First-principles data

Crystal & Symmetry & Case & Method & Result \\
\hline
VTi$_2$C$_3$ & I4/mmm & - & GGA-PBEsol & formation energy -0.79 eV per atom \\
chalcopyrite-type LiPN$_2$ & - & uniaxially strained by +2% along [100] & r²SCAN & electron effective mass 0.46 m_e \\
triuranium octoxide & Cmmm & - & harmonic phonons (r2SCAN+U, with PBEsol+U's Born charges) & minimum Γ-point optical phonon frequency using r2SCAN with a Hubbard U correction (imaginary modes negative) 44 cm-1; r2SCAN+U maximum zone-center phonon frequency without the nonanalytic correction 720 cm-1; lowest phonon frequency at cell-doubling wave vectors (r2SCAN+U, negative if imaginary) -18 cm-1; frequency of the most unstable phonon mode from r²SCAN+U (negative, or 0 if all modes are stable) -59 cm-1; highest r2SCAN+U phonon frequency 835 cm-1 \\
RhOsAs$_2$ & P2$_1$/m & - & r2SCAN with the coupling to phonons & Sommerfeld constant γ from r2SCAN 4.17 mJ/(mol K²) \\
KAg3Cl4 & Pm-3m & - & PET-OMAD-S (machine-learned potential) & G$_H$ 10.52 GPa; Hill-averaged Young's modulus 29.14 GPa; highest zone-center phonon frequency of the computed cell 286.3 cm-1; ν (Hill average) 0.386; polycrystalline longitudinal elastic wave velocity v$_l$ 3.462 km s⁻¹; polycrystalline shear wave velocity 1.493 km s⁻¹ \\
PtBaSbF & P4/nmm & - & r²SCAN & density 8.35 g/cm³; cohesive energy (E$_{coh}$) 4.85 eV per atom; density of states at the Fermi level 0.352 per eV per atom \\
LuInS2 & R-3m & - & r²SCAN & density 5.98 g/cm³; formation energy with respect to competing phases 52 meV atom⁻¹; cohesive energy (E$_{coh}$) 4.74 eV per atom \\
Ti$_2$Ca$_2$P$_2$H & I4/mmm & - & anisotropic Eliashberg theory in PBEsol & anisotropic Eliashberg T$_c$ 0.0 K \\